{"compound": "CoCu₂Se₄", "space_group": "C2/m, #12", "method": "r2SCAN", "Vzz(Cu) [×10²¹ V/m²]": 1.59, "electric field gradient asymmetry η at the copper nucleus": 0.44, "Cu NQCC (absolute value) [MHz]": 8.46, "highest nuclear quadrupole resonance frequency of copper [MHz]": 4.37, "Vzz(Co) [×10²¹ V/m²]": 0.55, "electric field gradient asymmetry η at the cobalt nucleus": 0.30}
{"compound": "Ta₄AuCo₂Se₁₂", "space_group": "C2/m, #12", "method": "r2SCAN+rVV10", "Vzz(Co) [×10²¹ V/m²]": -5.51, "electric field gradient asymmetry η at the cobalt nucleus": 0.44, "Co NQCC (absolute value) [MHz]": 55.9, "highest nuclear quadrupole resonance frequency of cobalt [MHz]": 11.7}
{"compound": "MgFeGe4", "space_group": "I4/mcm", "method": "r2SCAN", "Vzz(Ge) [×10²¹ V/m²]": -6.53, "electric field gradient asymmetry η at the germanium nucleus": 0.70, "Ge NQCC (absolute value) [MHz]": 31.0, "highest nuclear quadrupole resonance frequency of germanium [MHz]": 4.95}
{"compound": "FeBaBP₂O₉", "space_group": "P-1, #2", "method": "r2SCAN+U", "Vzz(B) [×10²¹ V/m²]": -1.27, "electric field gradient asymmetry η at the boron nucleus": 0.49, "B NQCC (absolute value) [MHz]": 1.25, "highest nuclear quadrupole resonance frequency of boron [MHz]": 0.647}
{"compound": "C₅H₃ClN₂O₂", "space_group": "P2₁/c, #14", "method": "r2SCAN+rVV10", "Vzz(Cl) [×10²¹ V/m²]": 35.9, "electric field gradient asymmetry η at the chlorine nucleus": 0.23, "Cl NQCC (absolute value) [MHz]": 71.0, "highest nuclear quadrupole resonance frequency of chlorine [MHz]": 35.8}
{"compound": "FeMn₂As₂", "space_group": "Ibam, #72", "method": "r2SCAN", "Vzz(As) [×10²¹ V/m²]": 1.21, "electric field gradient asymmetry η at the arsenic nucleus": 0.57, "As NQCC (absolute value) [MHz]": 9.09, "highest nuclear quadrupole resonance frequency of arsenic [MHz]": 4.79}
{"compound": "IrAgCl₂F₄", "space_group": "C2/m, #12", "method": "r2SCAN", "Vzz(Cl) [×10²¹ V/m²]": 18.5, "electric field gradient asymmetry η at the chlorine nucleus": 0.47, "Cl NQCC (absolute value) [MHz]": 36.6, "highest nuclear quadrupole resonance frequency of chlorine [MHz]": 19.0}
{"compound": "In₂Zn₂SrBa", "space_group": "P-3m1, #164", "method": "r2SCAN", "Vzz(In) [×10²¹ V/m²]": 14.9, "electric field gradient asymmetry η at the indium nucleus": 0.00, "In NQCC (absolute value) [MHz]": 278, "highest nuclear quadrupole resonance frequency of indium [MHz]": 46.3}
{"compound": "C₅H₁₀ClNO", "space_group": "P2₁2₁2₁, #19", "method": "r2SCAN+rVV10", "Vzz(O) [×10²¹ V/m²]": 12.7, "electric field gradient asymmetry η at the oxygen nucleus": 0.12, "O NQCC (absolute value) [MHz]": 7.87, "highest nuclear quadrupole resonance frequency of oxygen [MHz]": 2.36, "Vzz(N) [×10²¹ V/m²]": -5.75, "electric field gradient asymmetry η at the nitrogen nucleus": 0.06}
{"compound": "Ba₈AsP₃Br₄", "space_group": "R-3m, #166", "method": "r2SCAN+rVV10", "Vzz(As) [×10²¹ V/m²]": 3.25, "electric field gradient asymmetry η at the arsenic nucleus": 0.00, "As NQCC (absolute value) [MHz]": 24.4, "highest nuclear quadrupole resonance frequency of arsenic [MHz]": 12.2, "Vzz(P) [×10²¹ V/m²]": 1.30, "electric field gradient asymmetry η at the phosphorus nucleus": 0.11}
{"compound": "SrAgZnGe2", "space_group": "I-4m2", "method": "r2SCAN", "Vzz(Sr) [×10²¹ V/m²]": 1.48, "electric field gradient asymmetry η at the strontium nucleus": 0.00, "Sr NQCC (absolute value) [MHz]": 10.9, "highest nuclear quadrupole resonance frequency of strontium [MHz]": 1.82, "Vzz(Ag) [×10²¹ V/m²]": -4.02, "electric field gradient asymmetry η at the silver nucleus": 0.00}
{"compound": "Ti2MnPdPt2Al2", "space_group": "P-4m2", "method": "r2SCAN", "Vzz(Ti) [×10²¹ V/m²]": -0.25, "Ti NQCC (absolute value) [MHz]": 1.48, "highest nuclear quadrupole resonance frequency of titanium [MHz]": 0.316, "Vzz(Mn) [×10²¹ V/m²]": -0.16, "electric field gradient asymmetry η at the manganese nucleus": 0.00}
{"compound": "CuClF₂", "space_group": "P-1, #2", "method": "r2SCAN+rVV10", "Vzz(Cu) [×10²¹ V/m²]": -17.6, "electric field gradient asymmetry η at the copper nucleus": 0.16, "Cu NQCC (absolute value) [MHz]": 93.5, "highest nuclear quadrupole resonance frequency of copper [MHz]": 47.0, "Vzz(Cl) [×10²¹ V/m²]": 56.2, "electric field gradient asymmetry η at the chlorine nucleus": 0.01}
{"compound": "C₁₄H₈AsF₈N₃S", "space_group": "C2/c, #15", "method": "r2SCAN+rVV10", "Vzz(As) [×10²¹ V/m²]": 1.98, "electric field gradient asymmetry η at the arsenic nucleus": 0.10, "As NQCC (absolute value) [MHz]": 14.9, "highest nuclear quadrupole resonance frequency of arsenic [MHz]": 7.45, "Vzz(S) [×10²¹ V/m²]": -17.2, "electric field gradient asymmetry η at the sulfur nucleus": 0.38}
{"compound": "SnIr₂LaAs", "space_group": "P4/nmm, #129", "method": "r2SCAN", "Vzz(As) [×10²¹ V/m²]": -4.88, "electric field gradient asymmetry η at the arsenic nucleus": 0.00, "As NQCC (absolute value) [MHz]": 36.7, "highest nuclear quadrupole resonance frequency of arsenic [MHz]": 18.4}
{"compound": "Ga₅Ag₁₂Ca₂", "space_group": "R-3m, #166", "method": "r2SCAN", "Vzz(Ca) [×10²¹ V/m²]": 1.21, "electric field gradient asymmetry η at the calcium nucleus": 0.00, "Ca NQCC (absolute value) [MHz]": 1.19, "highest nuclear quadrupole resonance frequency of calcium [MHz]": 0.255}
{"compound": "MgCs₂S₂", "space_group": "Ibam, #72", "method": "r2SCAN+rVV10", "Vzz(Cs) [×10²¹ V/m²]": -5.49, "electric field gradient asymmetry η at the cesium nucleus": 0.34, "Cs NQCC (absolute value) [MHz]": 0.455, "highest nuclear quadrupole resonance frequency of cesium [MHz]": 0.096, "Vzz(Mg) [×10²¹ V/m²]": -0.87, "electric field gradient asymmetry η at the magnesium nucleus": 0.01}
{"compound": "Na2NiF5", "space_group": "C2/c", "method": "r2SCAN+U", "Vzz(Na) [×10²¹ V/m²]": 0.54, "electric field gradient asymmetry η at the sodium nucleus": 0.32, "Na NQCC (absolute value) [MHz]": 1.35, "highest nuclear quadrupole resonance frequency of sodium [MHz]": 0.688, "Vzz(Ni) [×10²¹ V/m²]": -9.89, "electric field gradient asymmetry η at the nickel nucleus": 0.07}
{"compound": "LaPdScTe3", "space_group": "P21/m", "method": "r2SCAN+rVV10", "Vzz(La) [×10²¹ V/m²]": 6.71, "electric field gradient asymmetry η at the lanthanum nucleus": 0.54, "La NQCC (absolute value) [MHz]": 33.4, "highest nuclear quadrupole resonance frequency of lanthanum [MHz]": 6.95, "Vzz(Sc) [×10²¹ V/m²]": -0.76, "electric field gradient asymmetry η at the scandium nucleus": 0.69}
{"compound": "CoCaSrF₇", "space_group": "Pnma, #62", "method": "r2SCAN+U", "Vzz(Sr) [×10²¹ V/m²]": 7.48, "electric field gradient asymmetry η at the strontium nucleus": 0.04, "Sr NQCC (absolute value) [MHz]": 55.1, "highest nuclear quadrupole resonance frequency of strontium [MHz]": 9.19, "Vzz(Ca) [×10²¹ V/m²]": -1.68, "electric field gradient asymmetry η at the calcium nucleus": 0.32}
{"compound": "BaSr2CaPt", "space_group": "P4/mmm", "method": "r2SCAN", "Vzz(Ba) [×10²¹ V/m²]": -7.37, "electric field gradient asymmetry η at the barium nucleus": 0.00, "Ba NQCC (absolute value) [MHz]": 42.0, "highest nuclear quadrupole resonance frequency of barium [MHz]": 21.0, "Vzz(Sr) [×10²¹ V/m²]": -7.53, "electric field gradient asymmetry η at the strontium nucleus": 0.04}
{"compound": "scheelite-type VYO₄", "method": "r2SCAN", "Vzz(Y) [×10²¹ V/m²]": -3.54, "electric field gradient asymmetry η at the yttrium nucleus": 0.00, "Vzz(V) [×10²¹ V/m²]": 5.03, "electric field gradient asymmetry η at the vanadium nucleus": 0.00, "V NQCC (absolute value) [MHz]": 6.32, "highest nuclear quadrupole resonance frequency of vanadium [MHz]": 1.35}
{"compound": "C9H6N12S4Zn4", "space_group": "R3m", "method": "r2SCAN+rVV10", "Vzz(H) [×10²¹ V/m²]": 2.82, "electric field gradient asymmetry η at the hydrogen nucleus": 0.10, "H NQCC (absolute value) [MHz]": 0.195, "highest nuclear quadrupole resonance frequency of hydrogen [MHz]": 0.151}
{"compound": "Bi₂Sn₂Ba₃", "space_group": "C2/m, #12", "method": "r2SCAN+rVV10", "Vzz(Sn) [×10²¹ V/m²]": -23.2, "electric field gradient asymmetry η at the tin nucleus": 0.58, "Vzz(Bi) [×10²¹ V/m²]": 80.0, "electric field gradient asymmetry η at the bismuth nucleus": 0.68, "Bi NQCC (absolute value) [MHz]": 816, "highest nuclear quadrupole resonance frequency of bismuth [MHz]": 131}